{"formula": "Si₃Ge₂C", "sg": "#44", "xc": "revTPSS", "remark": "doubtful: it includes the strain energy of another functional's geometry", "mixing enthalpy with respect to Imm2 Si₅C and Imm2 Ge₅C [meV/atom]": -34.58}
{"formula": "Sn₃Rh₄Sr₂Sb", "sg": "#115", "xc": "r2SCAN", "C_abs/V of a small sphere in water (400–700 nm) [μm²/μm³]": 28, "C_abs/V of a small sphere in water (700–1350 nm) [μm²/μm³]": 5.3}
{"formula": "Ga₂O₃", "sg": "#60", "case": "Ga-site Mg", "xc": "r2SCAN with HSE06 band edges", "remark": "further charges may be stable", "(1-/0) thermodynamic transition level above the valence band edge [eV]": 1.17, "(1-/0) thermodynamic transition level below the conduction band edge [eV]": 3.12, "lab value": "Ga2O3 (β, C2/m): defect level above the valence band 1.05 eV (for Mg, acceptor, peak specific to Mg doping, approximate, PICTS)"}
{"formula": "NaSbTeO₆", "sg": "#163", "case": "121Sb Mössbauer spectrum", "xc": "r2SCAN", "antimony isomer shift referenced to InSb [mm/s]": 7.86, "antimony nuclear quadrupole coupling e²Qq [mm/s]": -2.64, "electric field gradient (EFG) Vzz at antimony nuclei [×10²¹ V/m²]": 6.01, "ηQ(Sb)": 0.00}
{"formula": "RbNH₂SO₃", "sg": "#61", "xc": "r2SCAN", "nearest-neighbour N–H distance [Å]": 1.02, "nearest-neighbour S–O distance [Å]": 1.46, "nearest-neighbour Rb–O distance [Å]": 2.95}
{"formula": "ordered Hf₀.₅Ti₁.₅Si₀.₂₅Ge₀.₇₅", "sg": "#5", "xc": "LDA", "electronic density of states near the Fermi level (within about 0.4 eV) [states/eV per atom]": 0.655}
{"formula": "Ba4WN4I2", "sg": "P21", "xc": "r2SCAN+rVV10", "formation energy [eV atom⁻¹]": -1.5}
{"formula": "beta-MnB", "xc": "revTPSS", "m_spin(Mn) [Bohr magnetons]": 1.82}